Calculated properties

triclinic C₁₈H₁₅N₅O (space group P1̄) was studied in r2SCAN+rVV10, where its atomic volume equals 9 Å³ per atom.
the Au(111) [Fm3̄m]/Te₃SeO₈(001) [P1̄] interface was studied in r2SCAN+rVV10, where its shortest film–substrate distance equals 2.74 Å and its interfacial dipole energy equals 0.739 eV.
Within r2SCAN, rhombohedral Y₂FeRu₃ (space group R3̄m) is found to have a net spin moment of 0.3 Bohr magnetons per atom.
hexagonal Tl₅Sn₃Br₁₂ (space group P6̄2m) was studied in r2SCAN+rVV10, where its Tl 6s partial density of states at the Fermi level per eV per Tl atom equals 0.011, its Tl 6p partial density of states at the Fermi level per eV per Tl atom equals 0.013, its Sn 5s partial density of states at the Fermi level per eV per Sn atom equals 0.78, its Sn 5p partial density of states at the Fermi level per eV per Sn atom equals 0.006 and its Br 4p partial density of states at the Fermi level per eV per Br atom equals 0.43.